First-principles data

KFe$_3$O$_6$·2H$_2$O [P1] / r2SCAN+U / calculated least direct gap 1.48 eV
TlIrS$_2$ [R-3m] / r2SCAN+rVV10 / net magnetic moment 0.00 μB/atom
lead hafnate (PbHfO$_3$) [Amm2] / HSE06 / formation energy -2.56 eV/atom
cadmium(II) iodide (CdI$_2$) [R-3m], 2D form, 2-layer-thick film / PBE+D3(BJ) / cleavage energy 0.23 J/m2
Sr-åkermanite (strontium magnesium disilicate) / r²SCAN / net magnetic moment 0.00 μB/atom
KYO$_2$ [R-3m] / DD-r2SCANH with spin-orbit coupling / calculated band gap 7.11 eV
rubidium astatide (RbAt) [Fm-3m] / HSE06 / calculated least direct gap 3.95 eV
palladium(II) sulfide (PdS) [P4$_2$/mmc] / AM05 / calculated band gap 0.00 eV; vs measured: PdS (P42/m): band gap 1.6 eV
LuPtAs [P6$_3$/mmc] / r²SCAN / volume 19.3 Å³/atom
Y$_2$Zn$_3$Si [P6/mmm] / r2SCAN+rVV10 / formation energy -0.57 eV/atom
CsAgBr2 [Cmcm] / optB86b-vdW / formation energy -1.11 eV/atom
Ba$_2$SrV$_2$O$_8$ [P2$_1$/m] / r²SCAN / density 4.97 g/cm³ / energy above competing phases 4 meV/atom / cohesive energy 6.05 eV/atom
Rh$_2$Pd$_2$PtIn$_6$ [P4/mmm] / GGA-PBE / formation energy -0.41 eV/atom
Nb$_5$Sb$_4$ [I4/m] / r²SCAN / share of sunlight that a flat surface absorbs 47 % / transmittance of daylight through a film 200 nm thick 0.0 %
VW$_2$B$_4$ [Immm] / r²SCAN / density 11.81 g/cm³ / energy above competing phases 25 meV/atom / cohesive energy 7.01 eV/atom / states at Fermi level 0.36 per eV per atom
β-BaCu$_2$S$_2$, (001)-plane biaxial strain: +1.5% / GGA-PBEsol / lowest optical phonon at the zone centre (negative if imaginary) 73.89 cm⁻¹
KVBr$_3$ [P6$_3$/m] / r²SCAN / volume 29.7 Å³/atom
Li$_2$HgZn [Fm-3m] / r2SCAN+rVV10 / density 7.45 g/cm³ / energy above competing phases 52 meV/atom / cohesive energy 1.66 eV/atom / states at Fermi level 0.28 per eV per atom
hexagonal close-packed osmium, (0001)-plane biaxial strain: -0.8% / GGA-PBEsol / strain normal to the (0001) plane 0.362 %
Ca$_2$SmIr$_2$ [C2/m] / r²SCAN / formation energy -0.49 eV/atom
gallium sesquisulfide (Ga$_2$S$_3$) [C2/m] / r²SCAN / mean distance from the S site to its first shell of neighbours 2.395 Å
InGaAlN3 [P3m1], -0.8% biaxial strain in the (0001) plane / HSE06@PBE / calculated band gap 1.94 eV
PbSnO$_2$ [P2$_1$/m], 2D form, 1 ML / rev-vdW-DF2 / cleavage energy 0.35 J/m2
rhombohedral MoCoSr2O6 [R-3], double counting: following, kelvin: 600 / PBEsol+DMFT at 600 K, paramagnetic / paramagnet's gap by DMFT 1.5 eV / paramagnet's largest lasting local moment along one axis by DMFT 2.8 μB / largest instantaneous local moment along one axis by DMFT 2.85 μB